First-principles data

Ge | GFN1-xTB (tight binding) | unit cell volume (8 atoms): 195.0 Å³ | volume per atom: 24.38 Å³
ferruccite (NaBF₄) [Cmcm, orthorhombic] | PBEsol | unit cell volume: 288.0 Å³ | number of formula units Z: 4